{"compound": "Cs₄SeS₅", "space_group": "Cm, No. 8", "method": "TM", "unit cell volume [Å³]": 668.8, "number of formula units Z": 2}
{"compound": "ordered PbZr₀.₅Ti₀.₅O₃", "space_group": "Amm2, No. 38", "method": "DFT (PBEsol)", "unit cell volume (20 atoms) [Å³]": 269.4}
{"compound": "AuBiNb2O6", "space_group": "Pmm2", "method": "DFT (PBEsol)", "unit cell volume [Å³]": 129.8, "number of formula units Z": 1}
{"compound": "ZnTe", "space_group": "F-43m", "method": "bond-order (force field)", "unit cell volume (Z = 4) [Å³]": 219.1}